First-principles data

According to LDA, tetragonal MgPd5P in P4/mmm has a density of states within about 0.2 eV of the Fermi energy of 0.356 states/eV per atom.

According to r²SCAN, tetragonal CrNi2Rh in P4/mmm (remark: doubtful) has a density of states within about 0.2 eV of the Fermi energy of 1.130 states/eV per atom, an average Fermi velocity of 2.658 10⁵ m/s, a spin polarization near the Fermi level of 75.47 % and a largest atomic spin magnetic moment of 2.848 Bohr magnetons.

According to HSE06, tetragonal Hf2C in P42/mnm has a density of states within about 0.2 eV of the Fermi energy of 0.396 states/eV per atom.

According to HSE06, hexagonal Hf2TiMnAl3 in P6mm (remark: doubtful) has a density of states within about 0.2 eV of the Fermi energy of 0.274 states/eV per atom, a spin polarization near the Fermi level of 44.31 % and a largest atomic spin magnetic moment of 3.861 Bohr magnetons.

At the r²SCAN level, hexagonal SrNiCuSi in P63mc shows a density of states within about 0.2 eV of the Fermi energy of 0.421 states/eV per atom.

At the PBEsol+SOC level, tetragonal ZrMoSi6 in P4/mmm shows a density of states within about 0.2 eV of the Fermi energy of 0.641 states/eV per atom, a largest atomic spin magnetic moment of 0.218 Bohr magnetons and a largest single-atom μ_orb (magnitude) of 0.008 Bohr magnetons.

According to r²SCAN, orthorhombic SnSi4C in Imm2 has a density of states within about 0.2 eV of the Fermi energy of 0.115 states/eV per atom.

According to WC, La3IrNi2Pb3 in P-62m (-2.25% biaxial strain in the (0001) plane) has a density of states within about 0.2 eV of the Fermi energy of 0.533 states/eV per atom.

According to optB88-vdW, Rh5Sn3 in Cmmm has a density of states within about 0.2 eV of the Fermi energy of 0.560 states/eV per atom.

At the HSE06 level, hexagonal Ti4AlO2S in P-6m2 shows a density of states within about 0.2 eV of the Fermi energy of 0.371 states/eV per atom, a shear modulus (VRH average) of 118.8 GPa, a polycrystalline Young's modulus (Hill) of 292.6 GPa, a C11 of 314.7 GPa, a C12 of 97.31 GPa and a C13 of 120.1 GPa.

According to PBEsol, tetragonal LaMn2In2B in P4/mmm has a density of states within about 0.2 eV of the Fermi energy of 0.627 states/eV per atom, a spin polarization near the Fermi level of -31.32 % and a largest atomic spin magnetic moment of 1.713 Bohr magnetons.

According to PBEsol, B19 TiPd in Pmma (+1.2% biaxial strain in the (100) plane) has a density of states within about 0.2 eV of the Fermi energy of 1.198 states/eV per atom, an average Fermi velocity of 2.848 10⁵ m/s, a strain energy Es of 2.726 meV/atom and an avg. in-plane stress (+ = tension) of 2.776 GPa.

At the r²SCAN level, a tetragonal Hf2CuGa2(100) slab in P4/mbm (9.5 Å film) (remark: doubtful) shows a density of states within about 0.2 eV of the Fermi energy of 0.544 states/eV per atom.

According to r²SCAN, tetragonal Nb4VCo5 in P4/mmm has a density of states within about 0.2 eV of the Fermi energy of 0.995 states/eV per atom.

At the r²SCAN level, Sc3VRu4 in R-3m (+1.5% biaxial strain in the (0001) plane) shows a density of states within about 0.2 eV of the Fermi energy of 0.541 states/eV per atom, a strain energy Es of 5.436 meV/atom and an avg. in-plane stress (+ = tension) of 3.827 GPa.

At the HSE06 level, tetragonal SrRuSi3 in I4mm (on the lattice of SrRuGe3) shows a density of states within about 0.2 eV of the Fermi energy of 0.468 states/eV per atom.

At the HSE06 level, trigonal ordered Hf0.75Ti0.25P in P3m1 (at 5 GPa) shows a density of states within about 0.2 eV of the Fermi energy of 0.197 states/eV per atom.

According to revTPSS, orthorhombic VRh in Cmmm (-2.25% uniaxial strain along [010]) has a density of states within about 0.2 eV of the Fermi energy of 0.769 states/eV per atom and an average Fermi velocity of 2.743 10⁵ m/s.

According to PBEsol+SOC, cubic CrSn4 in Im-3m has a density of states within about 0.2 eV of the Fermi energy of 0.624 states/eV per atom, a largest atomic spin magnetic moment of 2.692 Bohr magnetons and a largest single-atom μ_orb (magnitude) of 0.008 Bohr magnetons.

At the LDA level, rhombohedral TaMoS2Te2 in R3m shows a density of states within about 0.2 eV of the Fermi energy of 0.572 states/eV per atom.

According to LDA, monoclinic Zr5Se3S in Cm has a density of states within about 0.2 eV of the Fermi energy of 0.663 states/eV per atom.

According to PBEsol, a trigonal V2Ru(10-11) slab in P-3m1 (10.7 Å film) has a density of states within about 0.2 eV of the Fermi energy of 0.944 states/eV per atom.

At the HISS level, a slab model of the (100) surface of RhCo2Pt (about 7 Å thick) shows a density of states within about 0.2 eV of the Fermi energy of 0.236 states/eV per atom, a spin polarization near the Fermi level of -14.60 % and a largest atomic spin magnetic moment of 2.540 Bohr magnetons.

At the PBEsol level, rhombohedral KRhF6 in R-3 shows a density of states within about 0.2 eV of the Fermi energy of 0.839 states/eV per atom, a spin polarization near the Fermi level of -99.98 % and a largest atomic spin magnetic moment of 1.181 Bohr magnetons.